SCAN gives Mg3PN3 in P63/mmc (P = 3 GPa) an atomic volume of 12.5 A^3/atom.

DFT-r2SCAN predicts that Ta3W in Cmcm has a W-site Vzz of 2.60 ×10²¹ V/m² and a (Vxx − Vyy)/Vzz at the W site of 0.69.

DFT-r2SCAN gives Sc2Ir5GaB2 in P4/mbm a B0 of 250 GPa.

r²SCAN+rVV10 gives BaAlSbS4 in P21/m an energy above the hull (EAH) of 84 meV per atom, an energy of cohesion of 4.30 eV per atom, a D_calc of 3.67 g/cm^3 and a formation energy with SOC of -1.289 eV per atom.